We ran phonons at Γ and the response to a field (r²SCAN+rVV10) on In<sub>3</sub>KSe<sub>4</sub> [#97] (temperature: 600, bands: hse06, carriers: electrons, doping: 19) and found that its effective polar optical phonon energy is 10 meV.